Calculated properties

We ran r²SCANh on CdZn3Si4As8 (P-4, #81) and found that its computed band gap is 1.9 eV.
When FeCo2Ni (I-4m2, #119) (ε_biax = +0.8% in the (001) plane) is calculated with r²SCAN, the average in-plane stress (σ_xx + σ_yy)/2 (tensile > 0) is 0.865 GPa.
When MoCoNi2 (Cmcm, #63) is calculated with r²SCAN, the magnitude of the Co quadrupole coupling constant is 18.2 MHz, the highest-frequency Co NQR line is 3.88 MHz, the EFG V_zz (Ni) is 1.43 ×10²¹ V/m², the nickel electric field gradient (EFG) asymmetry parameter is 0.87, the magnitude of the Ni quadrupole coupling constant is 5.61 MHz and the highest-frequency Ni NQR line is 3.14 MHz.
When Pd4Pt4Ag (I4/mmm, #139) is calculated with HSE, the computed band gap is 0.0 eV.